At the r2SCAN level, KBa3ZnTa3N8 (space group P21/c) shows a unit-cell volume of 1157 Å³, a number of formula units Z of 4 and a volume per atom of 18.08 Å³.
At the r2SCAN+U level, KTlRhMo2O3(PO4)3 (space group P21/m) shows a cell volume V of 622.8 Å³, a number of formula units Z of 2 and a volume per atom of 13.54 Å³.
At the PBEsol level, B4 ZnO shows a unit-cell volume (4 atoms) of 47.44 Å³.
According to PBEsol, AlBAs2 (space group P-4m2) has a unit cell volume (4 atoms) of 72.13 Å³.
At the PET-OMat-S (machine-learned potential) level, B8 AlP shows a unit cell volume of 64.67 Å³, a number of atoms in the cell of 4 and a volume per atom of 16.17 Å³.
According to r2SCAN+rVV10, Pb3GeO5 (space group P21) has a cell volume (18 atoms) of 297.9 Å³.
According to r2SCAN, Pb3ZnGe4SiO14 (space group P3) has a cell volume V (23 atoms) of 308.0 Å³.
At the PET-MAD-S 1.6 (machine-learned potential) level, Mg2Ag6B (space group Fm-3m) shows a unit cell volume of 602.3 Å³ and a number of atoms in the cell of 36.
At the r2SCAN+U level, LiAgCoCl6 (space group C2/c) shows a unit-cell volume (Z = 4) of 757.4 Å³.
At the r2SCAN level, Li5NiCu2Sn3 (space group I-4m2) shows a unit cell volume of 348.9 Å³, a number of atoms in the cell of 22 and a volume per atom of 15.86 Å³.
According to AM05, TaVIr6Al4 (space group I4/mmm) has a volume of the conventional unit cell of 329.4 Å³ and a number of atoms in the cell of 24.
At the r2SCAN level, ordered Ge0.25Si0.75O2 (space group C2/m) shows a cell volume V (24 atoms) of 195.7 Å³.
At the PBEsol level, Rh2GeTe (space group P21/c) shows a unit cell volume of 271.7 Å³, a number of atoms in the cell of 16 and a volume per atom of 16.98 Å³.
At the M06-SX level, Ac2SeTeH2 (space group P-3m1) shows a cell volume (Z = 1) of 144.8 Å³.
According to PET-OMat-S (machine-learned potential), Li2N3Br (space group P4/mbm) has a unit cell volume (12 atoms) of 183.1 Å³ and a volume per atom of 15.26 Å³.
According to r2SCAN, KLi2Bi (space group Fm-3m) has a conventional cell volume (16 atoms) of 395.0 Å³.
At the EAM (force field) level, CoPt2Ni3 (space group Cm) shows a conventional cell volume (12 atoms) of 143.1 Å³.
At the WC level, ZnHgTe2 (space group P-4m2) shows a cell volume of 123.8 Å³ and a number of formula units Z of 1.
At the PET-OMAD-S (machine-learned potential) level, ScAl2N3 (space group Imm2) shows a unit cell volume (12 atoms) of 139.5 Å³.
According to MACE-MPA-0 (machine-learned potential), Y2NO (space group R-3m) has a cell volume V (hexagonal axes, 12 atoms) of 172.8 Å³.
According to PBEsol, BaPb (space group Cmcm) has a volume of the unit cell of 322.4 Å³ and a number of atoms in the cell of 8.
At the LDA level, Na2ZnSe2 (space group Ibam) shows a volume of the unit cell (20 atoms) of 441.4 Å³ and a volume per atom of 22.07 Å³.
According to r2SCAN, YIn2N3 (space group C2/c) has a unit cell volume (24 atoms) of 320.6 Å³.
According to HSE06+D3, CrB-type ZrPt has a cell volume V of 145.0 Å³ and a number of atoms in the cell of 8.
At the PBEsol level, NpRh2Si2 (space group I4/mmm) shows a unit cell volume of 159.2 Å³ and a number of formula units Z of 2.
According to r2SCAN, RbHBrI (space group Pm) has a cell volume V (4 atoms) of 169.3 Å³ and a volume per atom of 42.34 Å³.
According to r2SCAN, Zn6SiCl16 (space group I-43m) has a cell volume (46 atoms) of 1220 Å³.
According to HSE06, HfNbC (space group Pmn21) has a conventional cell volume (Z = 2) of 90.36 Å³.
According to PBE0, scheelite-type CaMoO4 (space group I41/a) has a volume of the conventional unit cell of 314.2 Å³ and a number of formula units Z of 4.
At the PBEsol level, CoPt2Ni4 (space group P-1) shows a unit cell volume of 83.49 Å³, a number of formula units Z of 1 and a volume per atom of 11.93 Å³.
At the Buckingham (force field) level, TiO2 (space group Pnma) (remark: doubtful: it relaxed to a cell whose proportions differ from the given one's by over 8%) shows a volume of the conventional unit cell of 206.6 Å³ and a number of formula units Z of 4.
According to LDA, ScAlP2 (space group P3m1) has a volume of the conventional unit cell (Z = 1) of 89.52 Å³.